r2SCAN gives monoclinic MnB3 (C2/m) a magnetic moment of 0.00 μB/formula unit.

r2SCAN predicts that Rb2TlCuF6 (Fm-3m) has a magnetic moment of 0.00 μB/formula unit.

HSE06 predicts that monoclinic Mg2Si5N8 (Cc) has a magnetic moment of 0.00 μB/formula unit.

r2SCAN gives monoclinic NbTi4N5 (C2/m) a magnetic moment of 0.00 μB/formula unit.

r²SCAN+rVV10 gives Cs2C12Te3 (P2/m) a magnetic moment of 0.00 μB/formula unit.

r²SCAN+D4 gives trigonal Ir3HfTe2 (P-3m1) a magnetic moment of 0.00 μB/formula unit.

r²SCANh predicts that monoclinic Ti7Mg16GeO32 (C2) has a magnetic moment of 0.00 μB/formula unit.

r²SCAN+rVV10 gives BiAl2Sn3P2Se4S8I (P1) a magnetic moment of 0.00 μB/formula unit.